DFT results

| Compound | Space group | Method | Average vibrational frequency of the sodium atoms [cm⁻¹] | Average vibrational frequency of the gadolinium atoms [cm⁻¹] | Average vibrational frequency of the carbon atoms [cm⁻¹] | Average vibrational frequency of the oxygen atoms [cm⁻¹] |
|---|---|---|---|---|---|---|
| Na<sub>3</sub>GdC<sub>3</sub>O<sub>9</sub> | Ama2, #40 | r²SCAN | 186 | 137 | 1010 | 499 |